According to PBEsol, BaKP [P63/mmc] has a PBEsol thermal expansion mode cancellation ratio −α_neg/α_pos at 300 K of 0.0 % and an adiabatic temperature rise per unit pressure at 300 K (PBEsol) of 17.7 K/GPa.